rhombohedral InScSe₂ in R-3m by r²SCAN+rVV10 -> C_V,m at 50 K 44.8 J/(mol K), C_V,m at 100 K 74.8 J/(mol K), C_V,m at 200 K 92.0 J/(mol K), C_V,m at 298 K 96.0 J/(mol K), C_V,m at 600 K 98.8 J/(mol K), C_V,m at 1000 K 99.6 J/(mol K)
trigonal RuRhBaO₆ in P312 by r2SCAN meta-GGA -> C_V,m at 50 K 35.1 J/(mol K), C_V,m at 100 K 73.8 J/(mol K), C_V,m at 200 K 135.9 J/(mol K), C_V,m at 298 K 171.9 J/(mol K), C_V,m at 600 K 208.8 J/(mol K), C_V,m at 1000 K 218.7 J/(mol K)
orthorhombic Al₂EuSe₄ in Cccm by r²SCAN+rVV10 -> C_V,m at 50 K 60.9 J/(mol K), C_V,m at 100 K 107.8 J/(mol K), C_V,m at 200 K 147.0 J/(mol K), C_V,m at 298 K 160.3 J/(mol K), C_V,m at 600 K 170.8 J/(mol K), C_V,m at 1000 K 172.9 J/(mol K)
BaGd2Se4 in Pnma by r²SCAN+rVV10 -> C_V,m at 50 K 78.4 J/(mol K), C_V,m at 100 K 136.5 J/(mol K), C_V,m at 200 K 163.8 J/(mol K), C_V,m at 298 K 169.4 J/(mol K), C_V,m at 600 K 173.6 J/(mol K), C_V,m at 1000 K 174.3 J/(mol K)
CuAlCr4S8 in F-43m by r2SCAN meta-GGA -> C_V,m at 50 K 41 J/(mol K), C_V,m at 100 K 139 J/(mol K), C_V,m at 200 K 259 J/(mol K), C_V,m at 298 K 302 J/(mol K), C_V,m at 600 K 337 J/(mol K), C_V,m at 1000 K 344 J/(mol K)
double perovskite OsYSr₂O₆ by r2SCAN meta-GGA -> C_V,m at 50 K 40 J/(mol K), C_V,m at 100 K 99 J/(mol K), C_V,m at 200 K 169 J/(mol K), C_V,m at 298 K 202 J/(mol K), C_V,m at 600 K 235 J/(mol K), C_V,m at 1000 K 244 J/(mol K)
trigonal ordered ZnTe₀.₈Se₀.₂ in P3m1 by r²SCAN+rVV10 -> C_V,m at 50 K 20.0 J/(mol K), C_V,m at 100 K 36.2 J/(mol K), C_V,m at 200 K 45.6 J/(mol K), C_V,m at 298 K 48.0 J/(mol K), C_V,m at 600 K 49.4 J/(mol K), C_V,m at 1000 K 49.8 J/(mol K)
orthorhombic PdLa in Cmcm by r2SCAN meta-GGA -> C_V,m at 50 K 31.4 J/(mol K), C_V,m at 100 K 44.0 J/(mol K), C_V,m at 200 K 48.2 J/(mol K), C_V,m at 298 K 49.2 J/(mol K), C_V,m at 600 K 49.8 J/(mol K), C_V,m at 1000 K 49.8 J/(mol K)